First-principles data

| Formula | Symmetry | Method | Fractional contribution of intermode tunnelling to κ_ph at T = 300 K from the phonon Boltzmann equation in r2SCAN [%] | max-to-min anisotropy ratio of the phonon thermal conductivity at 300 K from r²SCAN BTE calculations | Minimum over directions of the lattice thermal conductivity κ_l at 300 K from r2SCAN Boltzmann transport [W/m·K] | Average phonon broadening relative to mode frequency at 300 K from the BTE with the r2SCAN functional [%] | BTE-calculated mean phonon thermal conductivity κ_ph at 300 K using the r²SCAN functional [W/m·K] |
|---|---|---|---|---|---|---|---|
| half-Heusler TiPtGe | F-43m | Boltzmann equation in r2SCAN | 0.87 | 1.00 | 27.06 | 0.40 | 27.06 |